crystal; symmetry; functional; result
orthorhombic InAl₄As₃Sb₂; No. 44; GGA-PBEsol; unit-cell volume (20 atoms) 528.0 Å³
Na2TlW2Mo2O12; P-4m2; r²SCAN; unit-cell volume (19 atoms) 234.1 Å³